Computed values

| Compound | Space group | System | Functional | Remark | Result |
|---|---|---|---|---|---|
| Mg₁₅Al | P6̄m2 | - | r2SCAN meta-GGA | - | permittivity at 633 nm (ε1) -33; permittivity at 633 nm (ε2) 10 |
| 88.9SiO₂-11.1Al₂O₃ glass (mol%) | - | - | r2SCAN with HSE06's shift | a learned potential made the glass | computed Tauc gap 7.054 eV; refractive index at 633 nm 1.480 |
| Zr2AlB6 | R-3m | - | DFT (PBEsol) | - | energy of formation -0.69 eV per atom |
| ScMgInAl | Pmmm | - | r2SCAN meta-GGA | - | nearest neighbours (Mg–In) 3.04 Å; nearest neighbours (Sc–Al) 3.04 Å |
| Sr₂P₆O₁₇ | P2₁ | - | r2SCAN meta-GGA | - | elastic constant (C11) 86.7 GPa; elastic constant (C12) 8.8 GPa; elastic constant (C13) 16.9 GPa; elastic constant (C22) 65.7 GPa; elastic constant (C23) 6.1 GPa; elastic constant (C33) 64.6 GPa |
| LiCaMoF6 | P42nm | - | r2SCAN+U | - | mean Bader basin volume (Li) 3.3 Å³; mean Bader basin volume (Ca) 11.6 Å³; mean Bader basin volume (Mo) 13.0 Å³; mean Bader basin volume (F) 15.4 Å³ |
| AgYS₂ | Amm2 | - | TASK | doubtful | hole mass (harmonic mean over directions) 1.786 m_e |
| TiCoPtZn | F4̄3m | - | r2SCAN meta-GGA | - | plasma frequency 3.39 eV; rms Fermi velocity 4.36 ×10⁵ m/s; resistivity times mean free path 19.0 ×10⁻¹⁶ Ω m² |
| CdMnAl₄Se₈ | P4̄ | - | r2SCAN meta-GGA | - | energy of formation -0.99 eV per atom |
| KBaPS₄ | Pnma | - | r2SCAN meta-GGA | - | shear modulus 9 GPa; Young's modulus 23 GPa |
| Ag₂MgO₄ | I4₁/a | - | r2SCAN meta-GGA | - | field gradient Vzz (O) -13.0 ×10²¹ V/m²; field gradient's asymmetry (O) 0.44; quadrupole coupling size (O) 8.06 MHz; highest NQR line (O) 2.33 MHz |
| Fe2Pd9Zn | P4/mmm | - | r2SCAN meta-GGA | - | site moments (Fe) 3.53 μB |
| CaV4O6 | Cmcm | (130) surface, ending in half a plane of CaO over O | r2SCAN meta-GGA | - | moment within spheres of topmost atoms (V) 1.53 μB |
| germanium disulfide (GeS₂) | P4₂/nmc | electrons in the conduction band | r2SCAN + SOC | - | highest power factor over relaxation time (with a coefficient of at least 100 microvolt per K, 300 K) 2.0 ×10¹⁰ W/(m K² s); highest power factor over relaxation time (with a coefficient of at least 100 microvolt per K, 600 K) 56 ×10¹⁰ W/(m K² s) |
| TiTa₂Sn | P4/mmm | - | r2SCAN meta-GGA | - | states at the Fermi level per eV per atom of its element (Ti 3d) 1.18; states at the Fermi level per eV per atom of its element (Ta 5d) 0.66; states at the Fermi level per eV per atom of its element (Sn 5s) 0.004; states at the Fermi level per eV per atom of its element (Sn 5p) 0.14 |
| YAg₂Zn₂ | I4/mmm | - | r2SCAN-L | - | density of states within about 0.2 eV of the Fermi level 0.530 states/eV per atom |
| CaSc₂ZrO₆ | R3̄ | - | MACE-MPA-0 (machine-learned potential) | - | volume 13.9 Å³ per atom |
| DyZr₂ | Cmcm | - | r2SCAN, with independent particles | - | film's extinction coefficient k at 193 nm 1.89; film's refractive index n at 193 nm 0.95; thickness for an optical density of 3 at 193 nm 60 nm |
| Li₄TiS₄ | I4̄2m | - | r2SCAN meta-GGA | - | volume 20.7 Å³ per atom |
| Li₆S₂Se | I4/mmm | (001) plane strained biaxially by -0.75% | DFT (PBEsol) | - | lowest optical phonon at the zone centre (negative if imaginary) 118.8 cm⁻¹; mean electronic relative permittivity 4.129; long-wavelength refractive index (mean over directions) 2.032; birefringence (extraordinary less ordinary index) 0.003 |
| nickel metasilicate (NiSiO₃) | R3̄ | ε_[0001] = -1.5%, uniaxial | MACE-MPA-0 (machine-learned potential) | - | energy relative to the unstrained cell 2.026 meV/atom; uniaxial stress, positive in tension -4.754 GPa |
| EuCuTeO₆ | P3̄1c | - | r2SCAN meta-GGA | - | rms displacement along one axis at 0 K (Eu) 0.033 Å; rms displacement along one axis at 0 K (Cu) 0.036 Å; rms displacement along one axis at 0 K (Te) 0.029 Å; rms displacement along one axis at 0 K (O) 0.056 Å |
| BaAgNpO₅ | C2/c | - | r2SCAN shifted to the HSE06 gap + SOC | - | computed onset above band gap 0.04 eV; onset of direct absorption at 10 per μm 2.96 eV; direct absorption at 589 nm 0.00 per μm; efficiency of an ideal solar cell 0.5 μm thick by direct absorption 16.4 % |
| ordered Ba₁.₅Ca₀.₅Ge | Ibam | electrons in the conduction band | HSE06 + SOC | - | highest power factor over relaxation time (with a coefficient of at least 100 microvolt per K, 300 K) 2.6 ×10¹⁰ W/(m K² s); highest power factor over relaxation time (with a coefficient of at least 100 microvolt per K, 600 K) 6.8 ×10¹⁰ W/(m K² s); highest power factor over relaxation time (with a coefficient of at least 100 microvolt per K, 900 K) 25 ×10¹⁰ W/(m K² s) |